DFT results

When YInSeS (#187) is calculated with r²SCAN and r²SCAN+rVV10 (remark: signs depend on the cell's orientation), the ionic contribution to the Pockels coefficient r$_{22}$ is -0.38 pm/V.
When strontium hexaluminate (#186) is calculated with DFT (r2SCAN), the compression modulus is 206 GPa.
We ran DFT (r2SCAN) on Cr$_{3}$Pd$_{12}$Ga (#123) and found that its average Bader charge of Cr is 1.03 e, its average Bader charge of Pd is -0.31 e and its average Bader charge of Ga is 0.69 e.
We ran DFT (r2SCAN) on CaY$_{3}$ (#187) and found that its shortest Y–Y bond length is 3.56 Å and its shortest Ca–Ca bond length is 3.68 Å.
We ran MACE-MPA-0 (machine-learned potential) on La2PtCu (Amm2) and found that its lowest q = 0 optical phonon frequency ν$_{opt}$ (minus sign if imaginary) is 63.11 cm-1.
When FePd$_{3}$Cu$_{2}$ (#65) is calculated with DFT (r2SCAN), the per-atom electron population of the occupied Fe(3d) states is 6.4, the iron 3d band centre (filled states only, Fermi level at zero) is -3.98 eV, the per-atom electron population of the occupied Pd(4d) states is 9.4, the palladium 4d band centre (filled states only, Fermi level at zero) is -3.21 eV, the per-atom electron population of the occupied Cu(3d) states is 9.8 and the copper 3d band centre (filled states only, Fermi level at zero) is -2.27 eV.
When Ge$_{5}$Sn$_{3}$ (#160) is calculated with DFT (r2SCAN), the ΔE$_{f}$ is 0.05 eV/atom.
We ran rev-vdW-DF2 on Pd$_{3}$SeS$_{3}$Te$_{2}$ (#156) (with the lattice vectors of Pt$_{3}$SeS$_{3}$Te$_{2}$) and found that its mean density of states in a window of roughly ±0.2 eV centred on E$_{F}$ is 0.488 states/eV per atom.